DFT results

With r2SCAN, we obtain for V$_7$Os in I4/mmm, #139 a nearest neighbours (V–V) of 2.55 Å and a nearest neighbours (V–Os) of 2.58 Å.

With r2SCAN+rVV10, we obtain for USb2S6 in C2/m a nearest neighbours (Sb–S) of 2.49 Å and a nearest neighbours (U–S) of 2.51 Å.

Calculations on SrCaSn in P21/m with r2SCAN yield a nearest neighbours (Ca–Sn) of 3.17 Å and a nearest neighbours (Sr–Sn) of 3.51 Å.

With r2SCAN, we obtain for CePtGa$_3$ in I4mm, #107 a nearest neighbours (Pt–Ga) of 2.44 Å and a nearest neighbours (Ce–Ga) of 3.20 Å.

With r2SCAN, we obtain for ordered SrGa$_{1.5}$Al$_{2.5}$ in Ibam, #72 a nearest neighbours (Ga–Al) of 2.56 Å and a nearest neighbours (Sr–Ga) of 3.33 Å.

With r2SCAN, we obtain for YRh$_4$O$_8$ in R-3m, #166 a nearest neighbours (Rh–O) of 1.99 Å and a nearest neighbours (Y–O) of 2.31 Å.

With r2SCAN+rVV10, we obtain for C$_{20}$H$_{13}$ClN$_2$O$_3$S in P-1, #2 a nearest neighbours (C–H) of 1.08 Å, a nearest neighbours (C–O) of 1.23 Å, a nearest neighbours (O–N) of 1.23 Å, a nearest neighbours (C–N) of 1.37 Å, a nearest neighbours (C–C) of 1.38 Å and a nearest neighbours (C–Cl) of 1.74 Å.

Calculations on YCu4Ag in F-43m with r2SCAN yield a nearest neighbours (Cu–Cu) of 2.48 Å, a nearest neighbours (Cu–Ag) of 2.94 Å and a nearest neighbours (Y–Cu) of 2.94 Å.